Calculations on Sn2GeSi [P21/m] with SevenNet-0+D3(BJ) (machine-learned potential) yield a cell volume of 222.3 Å³ and a number of formula units Z of 2.